DFT results

Calculations on a C substitutional on O in NiAs-type BaO (P6<sub>3</sub>/mmc, #194) with r²SCAN with HSE06 band edges yield a transition level ε(2-/1-) measured from the VBM of 3.49 eV.

With DFT (PBEsol), we obtain for Ga<sub>6</sub>AlN<sub>7</sub> (I-4m2, #119) a calculated band-gap energy of 1.95 eV.

Calculations on NaZnAsO<sub>4</sub> (I-4, #82) (+1% uniaxial deformation along [100]) with HSE06 hybrid DFT yield a calculated band-gap energy of 4.96 eV.

Calculations on In<sub>5</sub>Sn (C2/m, #12) with r2SCAN meta-GGA yield an imaginary dielectric function ε<sub>2</sub> (interband only) at 3 eV of 5.3 and an imaginary dielectric function ε<sub>2</sub> (interband only) at 5 eV of 1.3.

Calculations on Hf2MnCoIr2Al2 (P-4m2) with r2SCAN meta-GGA yield a formation energy of -0.80 eV/atom.

With r2SCAN meta-GGA, we obtain for ZnGa<sub>2</sub>Se<sub>4</sub> (P-42m, #111) (constrained to the ZnIn<sub>2</sub>Se<sub>4</sub> lattice) a mean distance to the closest neighbouring atom of 2.510 Å and a ⟨d<sub>NN</sub>⟩ (Ga site, 4-fold coordination) of 2.506 Å.

With r2SCAN meta-GGA, we obtain for Sc<sub>4</sub>Rh<sub>3</sub> (R-3m, #166) an imaginary dielectric function ε<sub>2</sub> (interband only) at 3 eV of 9.6 and an imaginary dielectric function ε<sub>2</sub> (interband only) at 5 eV of 10.

Calculations on interstitial Ba in BaHf2O5 (C2/m) with r²SCAN with HSE06 band edges (remark: further charges may be stable) yield a number of singly occupied orbitals in the +2 charge state of 0.00 and a number of singly occupied orbitals in the +1 charge state of 1.

With r2SCAN meta-GGA, we obtain for Tl3NpF8 (Pm-3m) a conduction-band density-of-states effective mass of 7.0 m₀, an effective DOS N<sub>c</sub> (T = 300 K) of 4.6e+20 cm^-3, a separation between the lowest conduction band and the next one of the same spin of 0.37 eV, a hole effective mass m<sub>h</sub>* of 4.1 m₀, an effective hole mass for density of states calculations of 5.6 m₀ and an effective density of states in the valence band at 300 K of 3.4e+20 cm^-3.

With r²SCAN+rVV10, we obtain for Li<sub>2</sub>YNpTe<sub>4</sub> (P2/m, #10) a formation energy of -1.41 eV/atom.

Calculations on TaMnSi (Pnma, #62) with r²SCAN + SOC yield a spin magnetization of 0.58 T.

Calculations on SrAgGa<sub>2</sub>Ge (Imm2, #44) with r2SCAN meta-GGA yield a Sr 4d partial density of states at the Fermi level per eV per Sr atom of 0.24, an Ag 4d partial density of states at the Fermi level per eV per Ag atom of 0.056, a Ga 4s partial density of states at the Fermi level per eV per Ga atom of 0.050, a Ga 4p partial density of states at the Fermi level per eV per Ga atom of 0.20, a Ge 4s partial density of states at the Fermi level per eV per Ge atom of 0.025 and a Ge 4p partial density of states at the Fermi level per eV per Ge atom of 0.24.

Calculations on Sc<sub>6</sub>PtSn<sub>2</sub> (P-62m, #189) with r2SCAN meta-GGA yield a Curie temperature (Tc) of 306 K, a mean-field transition temperature T<sub>MF</sub> of 383 K, a Curie-Weiss temperature θ<sub>CW</sub> of 383 K and a magnon bandwidth of 242 meV.

With HISS, we obtain for Li<sub>2</sub>CdGeBr<sub>6</sub> (R3, #146) a calculated band-gap energy of 3.77 eV.

Calculations on CuNi(SO<sub>4</sub>)<sub>2</sub> (P2<sub>1</sub>/c, #14) with r²SCAN+U yield an elastic stiffness constant C<sub>11</sub> of 119 GPa, an elastic stiffness constant C<sub>12</sub> of 69.9 GPa, an elastic stiffness constant C<sub>13</sub> of 42.1 GPa, an elastic stiffness constant C<sub>22</sub> of 182 GPa, an elastic stiffness constant C<sub>23</sub> of 58.6 GPa and an elastic stiffness constant C<sub>33</sub> of 117 GPa.

Calculations on Pd<sub>6</sub>CuZn<sub>3</sub> (P2<sub>1</sub>/m, #11) with r2SCAN meta-GGA yield a mean Bader effective charge Q<sub>B</sub> of Pd of -0.30 e, a mean Bader effective charge Q<sub>B</sub> of Cu of 0.23 e and a mean Bader effective charge Q<sub>B</sub> of Zn of 0.52 e.

With r2SCAN meta-GGA, we obtain for CuPdO2 (Pmmm) a formation energy of -0.66 eV/atom.

Calculations on CeCu2Ge2(101) (I4/mmm) (terminated by a half layer of Ce over Cu) with r2SCAN meta-GGA yield a work function φ of 2.63 eV.

Calculations on a Be monovacancy in B3 BeSe with r²SCAN with HSE06 band edges (remark: further charges may be stable) yield a PL band width W(300 K) for electron capture by the -1 state of 0.34 eV.

With r²SCAN+D4, we obtain for Sb<sub>2</sub>Po<sub>2</sub>S (R-3m, #166) a bulk modulus K of 32 GPa.

With r2SCAN meta-GGA, we obtain for NiIrAu (P4/nmm, #129) a number of electrons in occupied 3d states per Ni atom of 8.8, a mean energy of the filled nickel 3d states measured from the Fermi level of -1.84 eV, a number of electrons in occupied 5d states per Ir atom of 7.9, a mean energy of the filled iridium 5d states measured from the Fermi level of -3.71 eV, a number of electrons in occupied 5d states per Au atom of 9.7 and a mean energy of the filled gold 5d states measured from the Fermi level of -4.55 eV.

With r2SCAN meta-GGA, we obtain for the (001) face of La<sub>2</sub>Rh<sub>5</sub>B<sub>4</sub> (Fmmm, #69) (outermost layer 2 B, subsurface La) a work function φ of 2.26 eV.

With r2SCAN meta-GGA, we obtain for CsCF<sub>5</sub> (Amm2, #38) a calculated smallest direct gap of 5.54 eV.

With r2SCAN meta-GGA, we obtain for Sr2CaF6 (Immm) (at 600 K) a frequency at 50% cumulative lattice thermal conductivity for 100 nm grains of 79 cm⁻¹ and a frequency at 90% cumulative lattice thermal conductivity for 100 nm grains of 240 cm⁻¹.